GGA-PBE predicts that AgRuF8 in P-1 has a largest atomic moment of 1.40 μB, a magnetisation of 0.00 T and a lead of parallel spins over the best other order of -15 meV per magnetic atom. r²SCAN+U+rVV10 predicts that MoCl3 in P63/mcm has a largest atomic moment of 2.09 μB, a magnetisation of 0.00 T and a lead of parallel spins over the best other order of -144.5 meV per magnetic atom.